DFT (PBEsol) predicts that NbBiSr2O6 (Pmm2) has a cell volume of 166.4 Å³ and a number of atoms in the cell of 10.
r²SCAN+rVV10 gives Ge2IBr3 (P-3m1) a cell volume (12 atoms) of 371.2 Å³.
r²SCAN+D3(BJ) predicts that C16H11ClO (P1) has a cell volume of 287.4 Å³ and a number of atoms in the cell of 29.
DFT (PBEsol) gives MoWTaSi6 (Fmm2) a cell volume of 494.0 Å³ and a number of atoms in the cell of 36.
DFT (PBE) gives K2MoCl6 (potassium hexachloromolybdate(IV)) (Fm-3m) a cell volume of 959.0 Å³ and a number of formula units Z of 4.
PET-OMAD-S (machine-learned potential) predicts that TaSn2ScO6 (Amm2) has a cell volume (20 atoms) of 271.4 Å³.
r2SCAN meta-GGA predicts that VCsCl6 (F-43m) has a cell volume of 1055 Å³, a number of formula units Z of 4 and a volume per atom of 32.97 Å³.
r2SCAN meta-GGA predicts that Ag3Sn5 (Cm) has a cell volume of 385.1 Å³ and a number of atoms in the cell of 16.
r²SCAN+rVV10 gives In2BaSiS6 (P1) a cell volume (10 atoms) of 249.2 Å³.
r2SCAN meta-GGA gives Ca3SeTe2 (P-6m2) a cell volume of 184.4 Å³ and a number of atoms in the cell of 6.
r2SCAN meta-GGA gives Bi2LaO4Br (P4/mmm) a cell volume (8 atoms) of 148.5 Å³.
TPSS gives B6PSb5 (P3m1) a cell volume of 206.5 Å³, a number of formula units Z of 1 and a volume per atom of 17.21 Å³.
r2SCAN meta-GGA predicts that V4RhS8 (P-1) has a cell volume (13 atoms) of 221.5 Å³.
r²SCAN+D4 predicts that Ga3La (C2/m) has a cell volume (Z = 4) of 340.1 Å³.
r2SCAN meta-GGA predicts that Pb3MgLi2 (P-3m1) has a cell volume (Z = 1) of 142.0 Å³ and a volume per atom of 23.66 Å³.
PET-OMat-S (machine-learned potential) gives Mo2WTaSi8 (Cmm2) a cell volume (Z = 2) of 333.4 Å³ and a volume per atom of 13.89 Å³.
r²SCAN+rVV10 gives C18H14AuCl2PS (P-1) a cell volume of 864.3 Å³ and a number of formula units Z of 2.
PET-MAD-S 1.6 (machine-learned potential) gives Al3GaInP5 (R3m) a cell volume (hexagonal axes) of 643.8 Å³, a number of formula units Z of 3 and a volume per atom of 21.46 Å³.
LDA+SOC gives W2MoAl (P42/mmc) a cell volume (8 atoms) of 118.5 Å³.
r2SCAN meta-GGA predicts that TlCs4F5 (I4) has a cell volume of 520.6 Å³ and a number of formula units Z of 2.
DFT (PBE) gives NbAs2 (niobium diarsenide) (C2/m) a cell volume (Z = 4) of 221.2 Å³ and a volume per atom of 18.43 Å³.
r2SCAN meta-GGA gives Na13Nb4O17 (P-1) a cell volume of 411.7 Å³ and a number of formula units Z of 1.
r2SCAN meta-GGA gives NbSi2 (niobium disilicide) (Fddd) a cell volume (48 atoms) of 699.4 Å³.
r²SCAN+rVV10 gives Zr6CI12 (R-3) a cell volume (hexagonal axes, 57 atoms) of 1852 Å³.
MACE-MPA-0 (machine-learned potential) predicts that PtGeS (Pca21) has a cell volume (12 atoms) of 209.8 Å³.
r2SCAN meta-GGA predicts that Ga2In2Ag (Ibam) has a cell volume (Z = 4) of 442.0 Å³.
r²SCAN+rVV10 predicts that InMgF3 (Pm-3m) has a cell volume of 66.60 Å³ and a number of formula units Z of 1.
r2SCAN meta-GGA gives Zn2Ag5Ca2 (P4/mmm) a cell volume of 181.3 Å³ and a number of atoms in the cell of 9.
r2SCAN meta-GGA predicts that Fe4Zn9 (I-43m) has a cell volume of 703.6 Å³ and a number of atoms in the cell of 52.
DFT (PBEsol) gives FeCo (P-6m2) a cell volume (Z = 1) of 19.92 Å³ and a volume per atom of 9.961 Å³.
r2SCAN meta-GGA gives YGe2 (I41/amd) a cell volume (Z = 4) of 260.8 Å³ and a volume per atom of 21.73 Å³.
r2SCAN meta-GGA gives Au3PdSr2As4 (P-4m2) a cell volume (10 atoms) of 216.5 Å³ and a volume per atom of 21.65 Å³.